compound	space group	method	result
Fe2AlO4 spinel	Fd-3m	DFT (LDA)	magnetic moment 9.00 μB/formula unit
MnCoAs2	P-3m1	DFT-r2SCAN	total magnetic moment per formula unit 4.3 μB
KPtSi2P	I4mm	DFT-PBEsol	total spin moment 0.00 μB per formula unit
cupric oxide (CuO)	Cccm	DFT-HSE06	magnetic moment 0.00 μB/formula unit